formula & space group & method & me* [m0] \\
\hline
InB5P6 & R3 & DFT (r2SCAN) & 0.33 \\
C8H5BrN2S & P-1 & r2SCAN+rVV10 & 4.00 \\
CoTe2O5 & Pbcn & r2SCAN+U & 1.10 \\
Mg3In2F8 & C2/m & r2SCAN+rVV10 & 0.90 \\